According to r2SCAN+U, Cr(SO4)F (space group #15) (600 K) has a median speed of heat-carrying phonons along the highest-κ direction of 3.2 km s⁻¹ and a median lifetime of the phonons responsible for heat conduction along the easiest heat-flow direction of 2.2 ps. According to HSE06 hybrid DFT, the Zn 2p3/2 photoelectron line of MgZn7O8 (space group #8) has a core-level binding energy referenced to the VBM of 1016.44 eV. According to r2SCAN+rVV10, KAlSb4 (space group #62) has a formation energy from the elements of -0.3 eV per atom. At the HSE06 hybrid DFT level, MnZnGa4O8 (space group #216) shows a maximum local spin moment of 4.529 Bohr magnetons and a ΔE_mix vs. Fd-3m ZnGa2O4 and Fd-3m MnGa2O4 of 1.335 meV per atom. When CdSnAs2 (I-42d) is measured, the linear thermal expansion coefficient is 4.7 10⁻⁶/K (300 K). At the r2SCAN meta-GGA level, chalcopyrite CdSnAs2 (remark: doubtful: differences from other cells or methods may come from unequal k-meshes, smearings or other settings) shows a mean linear thermal expansivity at 300 K of 5.151 10⁻⁶/K and a Grüneisen parameter at 300 K of 0.616. According to r2SCAN meta-GGA, Pu3Ga (space group #221) has a Drude plasma frequency of 3.02 eV, a Fermi-surface rms average of v_F of 3.78 ×10⁵ m/s, an electrical resistivity times electron MFP of 22.5 ×10⁻¹⁶ Ω m² and a degree of transport spin polarisation of -33 %. At the r2SCAN+D4 level, Li4Ag2PoTe2 (space group #164) shows a volumetric mass density of 5.36 g/cm^3. According to r2SCAN meta-GGA, the (113) surface of Sc2NiIn8 (space group P4/mmm) (no spin) has a vacuum work function of 4.2 eV.